Calculations on Sr2RhTiO6 (C2/m) with r2SCAN yield a crystal density of 5.87 g/cm^3.
Calculations on W4Ta36KTe10 (I4/m) (spin-paired calculation) with r2SCAN yield a crystal density of 12.69 g/cm^3, a cohesive energy of 6.87 eV/atom and a N(EF) of 0.606 per eV per atom.
Calculations on Mg70Cu24Ag6 glass with r2SCAN (remark: a learned potential made the glass) yield a volumetric mass density of 3.41 g/cm^3.
Calculations on HfNi2O4 (Fd-3m) with r²SCAN+U yield a crystal density of 7.59 g/cm^3 and an energy relative to competing phases of 130 meV/atom.
With r2SCAN, we obtain for CdCuAgGeS4 (I-4) a crystal density of 4.726 g/cm^3, an average nearest-neighbor distance of 2.328 Å, a unit-cell parameter a of 5.611 Å, a unit-cell parameter c of 10.82 Å and an average distance between S and its 4 nearest neighbours of 2.409 Å.
With r2SCAN, we obtain for HfFeMnCaO6 (P2_1) a crystal density of 6.54 g/cm^3, an energy relative to competing phases of 49 meV/atom and a cohesive energy of 6.07 eV/atom.
With r2SCAN, we obtain for V2KI6 (P-31m) a crystal density of 4.20 g/cm^3, an energy relative to competing phases of 20 meV/atom, a cohesive energy of 2.94 eV/atom and a N(EF) of 0.56 per eV per atom.
Calculations on YMnBO5 (C2/c) with r²SCAN+U yield a crystal density of 5.02 g/cm^3 and an energy relative to competing phases of 60 meV/atom.